First-principles data

formula & symmetry & system & functional & remark & result \\
\hline
junction between AlN and Al0.25Ga0.75N on a (0001) AlN substrate & - & - & HSE06+SOC & this method failed a lab check: barrier for holes & hole barrier from the first layer into the second -0.637 eV \\
AlN (aluminum nitride) & - & B_Al–C_N pair & PBE0 & - & binding energy (positive if they attract) (B_Al(+1) + C_N(+1) → B_Al–C_N(+2)) 1.80 eV; binding energy (positive if they attract) (B_Al(0) + C_N(0) → B_Al–C_N(0)) 0.79 eV; binding energy (positive if they attract) (B_Al(0) + C_N(-1) → B_Al–C_N(-1)) 0.47 eV \\
AlB3P2As2 & P3m1, No. 156 & Vac_As^{0} center (4-fold site), 32-atom supercell, elemental reference states & r²SCAN+D4 & doubtful: it includes the strain energy of another functional's geometry & formation energy 0.37 eV \\
Pb2CdSe3 & P-3m1, No. 164 & - & r²SCAN+rVV10+SOC & - & hole mass (harmonic mean over directions) 0.267 m_e \\
Mg3(PO4)2·8H2O & C2/c, No. 15 & - & r²SCAN+rVV10 & - & layer ionisation energy 6.60 eV; layer electron affinity 1.02 eV; layer thickness between outermost nuclei 6.62 Å; layer spacing in the crystal 6.81 Å; shortest contact between layers 1.77 Å \\
Sb2S3 (100)/Cu2SiSe3 (010) & - & - & r²SCAN+rVV10 & - & work of separation 0.31 J/m²; shortest distance across 2.24 Å; interface dipole -0.82 eV \\
Al5N4As & I-4m2 & - & PET-OMat-S (machine-learned potential) & - & lowest optical phonon at the zone centre (negative if imaginary) 112.5 cm⁻¹ \\
Ta2Cr3Ga & R-3m, No. 166 & - & r²SCAN & - & states at the Fermi level 0.61 per eV per atom \\
Na2ZnS2 & Ibam, No. 72 & - & r²SCAN & - & lattice thermal conductivity along a at 300 K by the Boltzmann equation in r2SCAN 1.75 W/(m K); lattice thermal conductivity along b at 300 K by the Boltzmann equation in r2SCAN 1.19 W/(m K); lattice thermal conductivity along c at 300 K by the Boltzmann equation in r2SCAN 1.22 W/(m K); free path beyond which half of the heat is carried at 300 K by the Boltzmann equation in r2SCAN 11.6 nm; mean lattice thermal conductivity with one isotope of each element at 300 K by the Boltzmann equation in r2SCAN 1.39 W/(m K); share of the heat-carrying phonons' scattering that is by four-phonon collisions at 300 K by the Boltzmann equation in r2SCAN 20.5 % \\
Ba2ZnF6 & Cmce, No. 64 & - & r²SCAN & - & shear modulus 29.5 GPa; Young's modulus 77.6 GPa; Poisson ratio 0.32; density 5.56 g/cm³; hydrostatic bulk modulus 70.1 GPa; universal anisotropy index 0.37 \\
InAlPAs & I41md, No. 109 & - & GGA-PBEsol & - & density of states within about 0.2 eV of the Fermi level 0.384 states/eV per atom \\
Cr3B2 & P4/mbm & - & r²SCAN & - & mean phonon frequency (Cr) 276 cm-1; mean phonon frequency (B) 593 cm-1 \\
MgMn2RuC & P4/mmm & - & r²SCAN & - & mean Bader charge (Mg) 1.56 e; mean Bader charge (Mn) 0.37 e; mean Bader charge (Ru) -0.80 e; mean Bader charge (C) -1.50 e \\
Ta4SnC2As & P-6m2, No. 187 & - & MACE-MPA-0 (machine-learned potential) & without LO-TO splitting & highest zone-center phonon 525 cm⁻¹ \\
CsTl2AlF6 & R-3m, No. 166 & - & r²SCAN & - & electrons per atom (filled shells, Al 3p) 0.5; band centre from the valence band top (filled shells, Al 3p) -3.78 eV; electrons per atom (filled shells, F 2p) 5.7; band centre from the valence band top (filled shells, F 2p) -2.41 eV \\
AgIn2PSe2 & I-4m2, No. 119 & - & MACE-MPA-0 (machine-learned potential) & - & formation energy -0.35 eV per atom \\